Calculated properties

rhombohedral Zn3Pb2Se3Te2 [R3m] was studied in DFT-PBEsol, where its volume of the conventional unit cell (hexagonal axes, 30 atoms) equals 898.5 Å³.
LiMgCd3P3 [Cm] was studied in r2SCANh, where its volume of the conventional unit cell equals 339.8 Å³ and its number of formula units Z equals 2.